compound & symmetry & method & remark & result \\
\hline
Fe3Ni & No. 10 & PBEsol & - & net magnetic moment 8.18 μB/formula unit \\
Ga4Ni5Y2 & No. 69 & r2SCAN & - & total spin moment 0.2 μB per formula unit \\
LaO6Ra2Sb & No. 225 & r2SCAN & - & magnetic moment 0.00 μB/formula unit \\
Mg2RhSc2 & No. 139 & r2SCAN & - & magnetic moment 0.00 μB/formula unit \\
AlCoIrTa & No. 47 & PBEsol+SOC & another spin order may be lower & magnetic moment per formula unit 0.56 μB \\
Fe3MnNi4 & No. 139 & r2SCAN & - & magnetic moment 15.47 μB per formula unit \\
AgBiCuO4 & No. 2 & HSE03 & another spin order may be lower & total magnetic moment 0.99 μB/formula unit \\
L12 FeNi3 & - & PBEsol & - & magnetic moment 4.71 μB/formula unit \\